Simulation summary

Q: What does r2SCAN shifted to the HSE06 gap give for CeScO2Se (P4mm)?
A: The n_⊥c (λ = 589 nm) is 2.10 and the real part of the refractive index for E ∥ c at 589 nm is 2.11.

Task: estimate the r2SCAN shifted to the HSE06 gap result for Ca2BiF (P4/nmm).
Answer: n_⊥c (λ = 589 nm) 3.47 and real part of the refractive index for E ∥ c at 589 nm 2.93

Q: What does r2SCAN+rVV10 shifted to the HSE06 gap give for Ba2LaGaTe5 (Cmc21)?
A: The index of refraction along a at a wavelength of 589 nm is 3.08, the refractive index along the b axis at 589 nm is 2.90 and the real part of the refractive index for E ∥ c at 589 nm is 2.91.

Task: estimate the r2SCAN shifted to the HSE06 gap result for CsCOF3 (P21/c).
Answer: refractive index approximately perpendicular to (001) at a wavelength of 589 nm 1.43, refractive index along the b axis at 589 nm 1.44 and n(589 nm) at 9° from the a axis 1.46

Q: What does r2SCAN+rVV10 shifted to the HSE06 gap give for RbTlNpSe3 (P21/m)?
A: The n(589 nm) at 8° from the a axis is 2.61, the refractive index approximately perpendicular to (001) at a wavelength of 589 nm is 3.10 and the refractive index along the b axis at 589 nm is 3.17.

Task: estimate the r2SCAN+rVV10 shifted to the HSE06 gap result for LaHI2 (R3m).
Answer: n_⊥c (λ = 589 nm) 2.33 and real part of the refractive index for E ∥ c at 589 nm 2.31

Q: What does r2SCAN+rVV10 shifted to the HSE06 gap give for CsBiGeCl6 (P312)?
A: The n_⊥c (λ = 589 nm) is 1.94 and the real part of the refractive index for E ∥ c at 589 nm is 1.93.

Q: What does r2SCAN shifted to the HSE06 gap give for Tl2ThF6 (P-62m)?
A: The n_⊥c (λ = 589 nm) is 1.81 and the real part of the refractive index for E ∥ c at 589 nm is 1.85.